r2SCAN+U predicts that RbSrNpBr₆ (rubidium strontium neptunium bromide) (space group P-31c) has a magnitude of the Sr quadrupole coupling constant of 11.1 MHz, a frequency of the uppermost Sr NQR line of 1.84 MHz, a principal EFG component Vzz at the Br site of -6.50 ×10²¹ V/m², an electric field gradient asymmetry η at the bromine nucleus of 0.84, a magnitude of the Br quadrupole coupling constant of 48.5 MHz and a frequency of the uppermost Br NQR line of 27.0 MHz.

DFT (r2SCAN) gives MgTe (space group F-43m) (+6.75% shear strain between [001] and [110]) a lowest optical phonon frequency at Γ (imaginary shown as negative) of 234.9 1/cm, a relative permittivity εr (electronic contribution, averaged over directions) of 4.983 and an isotropically averaged refractive index n(λ → ∞) of 2.232.

DFT (r2SCAN) gives MgRuIrSn (space group F-43m) a ΔHf of -0.33 eV/atom.

DFT (r2SCAN) gives intermetallic Ni₄Pd (space group Immm) a magnetization M of 0.68 μ_B/atom.

DFT (r2SCAN) gives the (001) surface of YCo₂Si (yttrium cobalt silicide) (space group Cmcm) (terminated by YCo₂Si over YCo₂Si) an average surface stress (fxx + fyy)/2 (positive in tension) of 1.1 N/m.

DFT (r2SCAN) gives the (010) surface of intermetallic Fe₂Ni (space group Cmcm) a work function of 4.59 eV.

r2SCAN+rVV10 with HSE06 band edges gives manganese incorporated on the silicon sublattice in SiSe₂ (space group P2₁/c) (site 4e at 0.12 0.06 0.12) an unpaired-electron count n_unp at a net charge of +1 of 2, an unpaired-electron count n_unp at a net charge of 0 of 3, an unpaired-electron count n_unp at a net charge of -1 of 4 and an unpaired-electron count n_unp at a net charge of -2 of 5.

DFT (r2SCAN) gives Ca₃In₂P₄ (calcium indium phosphide) (space group Pnnm) a stiffness coefficient c11 of 71.1 GPa, a stiffness coefficient c12 of 28.2 GPa, a stiffness coefficient c13 of 36.2 GPa, a stiffness coefficient c22 of 113 GPa, a stiffness coefficient c23 of 37.9 GPa and a stiffness coefficient c33 of 126 GPa.

r2SCAN+rVV10 gives CaCrBr₅Cl (space group P1) a crystal density of 3.956 g/cm3, an average nearest-neighbour interatomic distance of 2.477 Å, a cell length a of 5.920 Å, a unit-cell parameter b of 6.538 Å, a c-axis length of 6.815 Å and an average of the 6 shortest interatomic distances from the Cr site of 2.472 Å.

DFT (r2SCAN) gives CrAlP (space group I4mm) an E_above_hull of 208 meV/atom, an atomisation energy per atom of 3.80 eV/atom and a crystal density of 5.00 g/cm3.

DFT (r2SCAN) gives Bi₄Ru₂O₁₁ (bismuth ruthenium oxide) (space group P-1) (at 300 K) a 50% thermal conductivity accumulation frequency of 34 1/cm and a 90% thermal conductivity accumulation frequency of 236 1/cm.

DFT (r2SCAN) gives Ce₂VZnAs₂O₂ (space group P-4m2) a 5d orbital population per Ce atom (occupied states) of 1.5, an occupied Ce 5d band centre relative to EF of -4.89 eV, a 4f orbital population per Ce atom (occupied states) of 1.2, an occupied Ce 4f band centre relative to EF of -0.89 eV, a 3d orbital population per V atom (occupied states) of 4.0 and an occupied V 3d band centre relative to EF of -1.70 eV.

r2SCAN+U predicts that Co3OF5 (space group P-1) has a pressure coefficient of the band gap dE_g/dP of -26.0 meV/GPa, a calculated slope of Eg versus the natural logarithm of volume of 3.19 eV, a calculated derivative of the smallest direct gap with respect to ln V of 2.79 eV, a slope of ln(magnetic moment) vs. ln(volume) of 0.19 and a bulk modulus of 123 GPa.

DFT (r2SCAN) predicts that intermetallic TiCoCu (space group I4mm) has a magnetic polarization J of 0.22 T and a DOS spin polarization at EF of -53 %.

r2SCAN+rVV10 with HSE06 band edges gives the NbRu (101) (P4/mmm)/SnF₃ (110) (Fm-3m) contact (remark: this method failed a lab check: a barrier's change between two metals on one substrate) a Schottky barrier Φn of 1.63 eV and a Schottky barrier Φp of 2.34 eV.

r2SCAN with HSE06 band edges gives S on O's site in BeSeO3·H2O (space group P212121) (site 4a at 0.21 0.83 0.88) a 0–0 transition energy for electron capture starting from charge state +1 of 5.13 eV, a lattice relaxation energy for electron capture by the +1 charge state of 0.79 eV, a mean energy of the phonons coupled to electron capture by a center of charge +1 of 93 meV, a classical electron capture barrier ΔEb (initial charge +1) of 5.97 eV, an emission peak energy for radiative electron capture in charge state +1 of 4.34 eV and an emission FWHM at 300 K for electron capture in charge state +1 of 0.66 eV.

PET-OMat-S (machine-learned potential) predicts that In₂Ga₂PSb₃ (space group P3m1) has an average volume per atom of 31.0 Å^3/atom.

hybrid DFT (HSE06) predicts that HgAl₂Se₂Te₂ (space group C2) has an average of the 4 shortest interatomic distances from the Al site of 2.517 Å.

DFT (r2SCAN) gives SrMnN2 (space group P21/c) an average volume per atom of 14.4 Å^3/atom.

r2SCAN with HSE06 band edges predicts that an oxygen vacancy defect in norsethite BaMg(CO₃)₂ (space group R-3c) (in the growth that favours it most) has a defect formation energy E^f for a mid-gap Fermi level of 2.31 eV.

DFT (r2SCAN) predicts that intermetallic Sc₅In₂Bi (space group I4/mcm) has an intensity reflection coefficient at 450 nm of 43 %, an intensity reflection coefficient at 550 nm of 46 %, an intensity reflection coefficient at 633 nm of 51 % and an intensity reflection coefficient at 650 nm of 51 %.

DFT (r2SCAN) gives CaRh2Ge2 (space group I4/mmm) a ΔHf of -0.87 eV/atom.

SevenNet-l3i5 (machine-learned potential) predicts that intermetallic Nb₂TaMo₄ (space group R3m) has an average volume per atom of 16.8 Å^3/atom.

DFT (r2SCAN) gives MgWO₄ (magnesium tungsten oxide) (space group C2/c) (remark: elastically unstable) a stiffness coefficient c44 of 61.5 GPa, a stiffness coefficient c55 of 83.6 GPa, a stiffness coefficient c66 of -14.3 GPa, a stiffness coefficient c15 of 10.4 GPa, a stiffness coefficient c25 of -7.7 GPa and a stiffness coefficient c35 of -8.4 GPa.

DFT (r2SCAN) gives LiMgPdF₆ (lithium magnesium palladium fluoride) (space group P4₂nm) a 4d orbital population per Pd atom (occupied states) of 7.9, a normalized first moment of the occupied Pd 4d projected density of states about the VBM of -3.14 eV, a 2p orbital population per F atom (occupied states) of 5.7 and a normalized first moment of the occupied F 2p projected density of states about the VBM of -3.96 eV.

vdW-DF3-opt1 gives CaAu₂P₄ (calcium gold phosphide) (space group I4/mmm) (on the lattice of CaNi2P4) a density of states within about 0.2 eV of the Fermi energy of 0.530 states/eV per atom.

hybrid DFT (HSE06) predicts that LiTlZrBr₆ (lithium thallium zirconium bromide) (space group P-31c) has a calculated band gap Eg of 2.96 eV.

DFT (r2SCAN) gives intermetallic Ti₆IrGa₃ (space group P2₁/m) an average volume per atom of 15.6 Å^3/atom.

r2SCAN+U gives CoAuO2 (space group R-3m) an average volume per atom of 11.0 Å^3/atom.

hybrid DFT (HSE06) gives Y₂InTe₄ (yttrium indium telluride) (space group Fd-3m) a calculated band gap including spin-orbit coupling of 0.00 eV.

DFT (r2SCAN) gives a dilute Mn solute in Fe7Al (space group I4/mmm) (remark: it replaces Fe) a solution energy E_sol at solute saturation of 0.27 eV, a change in volume on solute incorporation of 1.7 Å³ per solute atom and a magnetic moment of the solute atom of 3.2 Bohr magnetons.

DFT (r2SCAN) gives the (110) surface of Sr6NbO8 (space group Fm-3m) (ending in half a plane of Sr over 2 O, from the bulk band edges) a surface ionisation energy of 2.32 eV.